Simulation summary

1. Sn2VSe3Te3 in P3m1: optB88-vdW volume of the conventional unit cell 247.8 Å³, number of atoms in the cell 9, volume per atom 27.54 Å³
2. GaNa2I3 in C2/c, no. 15: DFT-PBEsol volume of the conventional unit cell 794.8 Å³, number of formula units Z 4, volume per atom 33.12 Å³
3. TiNi3In2 in P4/mmm: r2SCAN+SOC volume of the conventional unit cell 87.26 Å³, number of atoms in the cell 6
4. Al2GaBAs4 in R3m, no. 160: PBEsol+D3(BJ) volume of the conventional unit cell (hexagonal axes) 480.2 Å³, number of formula units Z 3